We ran HSEsol on Zn4SeS3 (space group Pmn21) and found that its unit cell volume is 320.5 Å³ and its number of atoms in the cell is 16.
We ran PET-OMAD-S (machine-learned potential) on the tin lead scandium iodide SnPbScI7 (space group Cm, no. 8) and found that its unit cell volume is 756.3 Å³, its number of formula units Z is 2 and its volume per atom is 37.81 Å³.